First-principles data

Calculations on ZrHg3S2F6 [P-3m1] with r2SCAN yield a shear modulus G of 14.3 GPa, a Young's modulus (Y) of 37.5 GPa, a Poisson ratio (ν) of 0.31, a density of 6.34 g/cm^3, an inverse volume compressibility of 27.7 GPa and an A^U of 1.6.
Calculations on the (110) GaDy3S6 surface [Cmc21] (terminated by S over Dy) with r2SCAN yield a surface formation energy of 0.6 J m⁻².
Calculations on Sc2TlIO8 [Cmmm] with r2SCAN + SOC yield an electronic band gap at the r2SCAN+SOC level of 1.95 eV.
Calculations on Ag3TeSe2 [P21/m] with r2SCAN+rVV10 yield an unscreened plasma energy of the conduction electrons of 2.49 eV, a minimum principal-axis bare plasma energy ħω_p,min of 1.36 eV, a lowest plasmon frequency of 13.17 eV, an α_s (opaque sample) of 59 % and a bandwidth of hyperbolic dispersion of 0.00 eV.